DFT results

Cs6ZnFeO5 (Cm)
functional: r2SCAN+U+rVV10 shifted to the HSE06 gap
computed onset above band gap: 0.26 eV
onset of direct absorption at 10 per μm: 3.84 eV
direct absorption at 589 nm: 0.00 per μm
efficiency of an ideal solar cell 0.5 μm thick by direct absorption: 6.6 %

Mg2GeI6 (P-31m), T = 300 K
functional: r2SCAN+rVV10
cubic forces at classical thermal displacements percent of harmonic: 23
four phonon percent of heat carrying phonons scattering: 9
tunnelling percent of conductivity: 8

BaLaMn2Se5 (P4/mmm)
functional: r2SCAN+rVV10
remark: metallic, and in good metals electrons carry most of the heat
bulk over shear modulus: 3.14
longitudinal sound speed: 3.70 km/s
transverse sound speed: 1.75 km/s
mean sound speed: 1.97 km/s
Debye temperature: 197 K
minimum lattice thermal conductivity: 0.45 W/(m K)

Ti2NbRuAl4 (Pmmm)
functional: TM
remark: doubtful: it includes the strain energy of another functional's geometry
formation energy: -0.4 eV/atom

rocksalt calcium selenide, Li_Ca, growth conditions most conducive to defect formation
functional: r2SCAN+rVV10 with HSE06 band edges
remark: further charges may be stable
formation energy with Fermi level in mid gap: 0.00 eV

indium monosulfide (R3m), T = 600 K
functional: r2SCAN+rVV10
frequency below which heat is carried (50%): 49 cm-1
frequency below which heat is carried (90%): 90 cm-1

Hf6PdSn2 (P-62m)
functional: DFT (r2SCAN)
electrons per atom (filled shells, Hf 5d): 3.0
band centre from the Fermi level (filled shells, Hf 5d): -1.78 eV
electrons per atom (filled shells, Pd 4d): 9.0
band centre from the Fermi level (filled shells, Pd 4d): -4.52 eV
electrons per atom (filled shells, Sn 5s): 1.3
band centre from the Fermi level (filled shells, Sn 5s): -8.14 eV

Ca2PdPtSn4 (Amm2)
functional: DFT (r2SCAN)
resistivity times mean free path along worst axis: 20.8 ×10⁻¹⁶ Ω m²

europium oxyfluoride (R-3m)
functional: DFT (r2SCAN)
distance to the next valence band of its spin: 0.15 eV

Pm-3m TbMg(100) on Im-3m W(110), fit 2
functional: r2SCAN+rVV10
work of separation: 3.21 J/m²
shortest distance across: 2.88 Å
contact potential: -2.07 eV

CaMgIn (P4/nmm), at 1 GPa
functional: DFT (r2SCAN)
lowest optical phonon at the zone centre (negative if imaginary): 75.25 cm⁻¹

ZnGa2Te3S (P1), mobile electrons
functional: r2SCAN + spin-orbit coupling
Seebeck coefficient at 300 K (doping 1e+18 per cm³): -315 μV/K
Seebeck coefficient at 300 K (doping 1e+19 per cm³): -137 μV/K
Seebeck coefficient at 300 K (doping 1e+20 per cm³): -59 μV/K

BeGa2O4 (Fd-3m)
functional: DFT (r2SCAN)
net magnetic moment: 0.0 μB/atom

CoAuS2 (P63/mmc)
functional: r2SCAN + spin-orbit coupling
remark: The undoped crystal's own electrons and holes change the coefficient by 10 μV/K or more up to 10¹⁹ per cm³ at 600 K and up to 10²⁰ at 900 K, and the second set's often at heavier doping and lower temperature too. Those values, of which some even have their sign reversed, hang on the gap, and on giving electrons and holes the same relaxation time. r2SCAN usually makes a gap too narrow. HSE06 gives these bands a gap of 1.17 eV
undoped conductivity over relaxation time (300 K): 0.00066 ×10¹⁸ per Ω m s
undoped conductivity over relaxation time (600 K): 0.15 ×10¹⁸ per Ω m s
undoped conductivity over relaxation time (900 K): 1.2 ×10¹⁸ per Ω m s

amorphous MgAl2O4, interstitial C, mean over sites
functional: hybrid DFT (HSE06)
remark: this method failed its lab check; a learned potential made the glass; often metastable
transition level above valence band (+1/-2): 3.65 eV
transition level below conduction band (+1/-2): 1.52 eV

KGaSnS4 (I-4), biaxial ε∥ = -1.5%, (001) plane
functional: DFT-PBEsol
volume: 28 Å³/atom

mitrofanovite Pt3Te4 (R-3m)
functional: the Boltzmann equation for a metal (r2SCAN, scaled by Ziman's formula, with PBEsol's spin-orbit correction)
phonon-limited resistivity at 77 K by Ziman's formula in r2SCAN, with any correction for spin-orbit coupling: 4.60 μΩ cm

Y2Mo2Ge2C (C2/m)
functional: DFT (r2SCAN)
unscreened plasma energy of free electrons: 2.73 eV
least unscreened plasma energy over polarisations: 2.40 eV
lowest plasmon: 17.29 eV
sunlight absorbed by an opaque piece: 49 %
daylight through a 10 nm film: 23 %
width of hyperbolic range: 0.00 eV

BaAsF (Cmcm), biaxial ε∥ = -2%, (001) plane
functional: PET-MAD-S 1.6 (machine-learned potential)
volume: 23 Å³/atom

K6O2IBr (P4/mmm)
functional: r2SCAN+rVV10
rms displacement along one axis at 0 K (K): 0.071 Å
rms displacement along one axis at 0 K (O): 0.068 Å
rms displacement along one axis at 0 K (I): 0.050 Å
rms displacement along one axis at 0 K (Br): 0.062 Å

KPbPtBr6 (P1)
functional: r2SCAN+rVV10 shifted to the HSE06 gap
refractive index at long wavelengths: 2.27
electronic permittivity: 5.15
refractive index at 589 nm: 2.46
birefringence at long wavelengths: 0.099
birefringence at 589 nm: 0.169
onset of direct absorption at 1 per μm: 1.69 eV

SbPCl4F6 (P4/n)
functional: r2SCAN+rVV10
hole mass (in the ab plane): 8.7 m_e
hole mass (along c): 38 m_e

K4Na3LiSi8 (P21/c)
functional: DFT (r2SCAN)
formation energy: -0.1 eV/atom

Sr2PdCu (R3m)
functional: DFT (r2SCAN)
lattice constant a: 4.373 Å
lattice constant c: 23.42 Å
density: 4.435 g/cm³
mean distance to the nearest neighbour: 2.858 Å
shortest distance from Pd to its first shell of neighbours: 2.525 Å
longest distance from Pd to its first shell of neighbours: 2.525 Å

titanium dioxide-II
functional: DFT (r2SCAN)
electron density of states mass: 7.7 m_e
effective density of conduction states at 300 K: 5.3e+20 per cm³
distance to the next conduction band: 0.00 eV
hole mass: 1.6 m_e
hole density of states mass: 3.0 m_e
effective density of valence states at 300 K: 1.3e+20 per cm³
measured: TiO2 (anatase, I41/amd): hole mass = 0.8 m_e (298 K)

Ta2RuAu (P4/nmm)
functional: DFT (r2SCAN)
density: 16.33 g/cm³
energy above competing phases: 46 meV/atom
cohesive energy: 6.65 eV/atom
states at Fermi level: 0.62 per eV per atom

ScTi3Ru4 (Pmmm)
functional: DFT (r2SCAN)
permittivity at 633 nm (ε1): 17
permittivity at 633 nm (ε2): 36

ZrPd6In (P4/mmm)
functional: DFT (r2SCAN)
elastic constant (C11): 242 GPa
elastic constant (C12): 136 GPa
elastic constant (C13): 136 GPa
elastic constant (C33): 237 GPa
elastic constant (C44): 89.1 GPa
elastic constant (C66): 87.7 GPa

A15 V3Rh
functional: DFT (r2SCAN)
vibrational free energy (50 K): 41 meV/atom
vibrational free energy (100 K): 39 meV/atom
vibrational free energy (200 K): 27 meV/atom
vibrational free energy (298 K): 5 meV/atom
vibrational free energy (600 K): -105 meV/atom
vibrational free energy (1000 K): -309 meV/atom

Rb2KUBr8 (P2/m)
functional: hybrid DFT (HSE06)
sizes of the largest moments within atomic spheres (U): 1.17 μB

Sr6AsN (C2/m)
functional: DFT-PBEsol
density of states within about 0.2 eV of the Fermi level: 0.824 states/eV per atom

MnHg2In4Pb2 (P2/m), wavelength: 633, thickness: 10
functional: DFT (r2SCAN)
mean absorption of a small sphere in water from 400 to 700 nm: 12.5 μm² per μm³
mean absorption of a small sphere in water from 700 to 1350 nm: 2.5 μm² per μm³
mean ε2 of the transitions between bands from 800 to 2500 nm: 65.8